Q: What does SevenNet-l3i5 (machine-learned potential) give for cubic disilver oxide?
A: The unit cell volume (Z = 2) is 113.6 Å³ and the volume per atom is 18.93 Å³.

Task: estimate the TM result for MgIn$_{2}$S$_{4}$ (magnesium thioindate) (P$\bar{4}$2m).
Answer: unit cell volume 171.5 Å³ and number of atoms in the cell 7

Task: estimate the HISS result for FeSi (iron monosilicide) (P6/mmm) (remark: doubtful).
Answer: unit cell volume 83.34 Å³ and number of formula units Z 3

Q: What does MACE-MPA-0 (machine-learned potential) give for Ba$_{2}$Ir$_{2}$S$_{3}$O (Pm)?
A: The unit cell volume is 182.6 Å³ and the number of formula units Z is 1.

Task: estimate the DFT (r2SCAN) result for Zr4CuO2 (R-3m).
Answer: unit cell volume (hexagonal axes) 328.4 Å³ and number of formula units Z 3

Task: estimate the DFT (r2SCAN) result for Ca$_{2}$MgO$_{3}$ (Cmc2$_{1}$).
Answer: unit cell volume (Z = 24) 1865 Å³

Task: estimate the DFT-PBEsol result for Li$_{2}$CoNiAl$_{4}$ (P4/mmm).
Answer: unit cell volume 103.3 Å³, number of formula units Z 1 and volume per atom 12.91 Å³

Task: estimate the SevenNet-0 (machine-learned potential) result for tetragonal lead(II) titanate (P4mm).
Answer: unit cell volume 71.31 Å³, number of formula units Z 1 and volume per atom 14.26 Å³